Computed values

1. SiC (space group P3m1): Vashishta (force field) unit cell volume (10 atoms) 102.9 Å³
2. α-PbO2-type SnO2 (space group Pbcn): GGA-PBEsol conventional cell volume (12 atoms) 143.6 Å³
3. wurtzite-derived beta-CuGaO<sub>2</sub>: HSE cell volume 191.6 Å³, number of formula units Z 4
4. CsSb<sub>2</sub> (space group No. 12): r2SCAN+rVV10 cell volume (Z = 4) 476.4 Å³, volume per atom 39.70 Å³
5. PtAgCuTa (space group No. 47): WC cell volume (Z = 1) 62.49 Å³, volume per atom 15.62 Å³
6. SrInSn<sub>3</sub> (space group No. 62): r²SCAN cell volume 606.2 Å³, number of atoms in the cell 20
7. WMoPtAl (space group No. 216): HISS unit cell volume (16 atoms) 239.6 Å³
8. Ti₂MnZnO₆ (space group #146): r2SCAN+U unit cell volume (hexagonal axes, Z = 3) 318.9 Å³
9. Ba<sub>4</sub>Bi<sub>3</sub>F<sub>4</sub> (space group No. 139): r2SCAN+rVV10 volume of the unit cell 638.2 Å³, number of formula units Z 2
10. MoTc<sub>2</sub>B<sub>4</sub>C (space group No. 156): r²SCAN conventional cell volume (8 atoms) 74.64 Å³
11. In<sub>4</sub>NPAs<sub>2</sub> (space group No. 82): r²SCAN unit cell volume (Z = 2) 383.1 Å³
12. Li<sub>6</sub>Ba<sub>2</sub>SrTe<sub>6</sub> (space group No. 148): r2SCAN+rVV10 cell volume V (hexagonal axes, Z = 3) 1358 Å³, volume per atom 30.17 Å³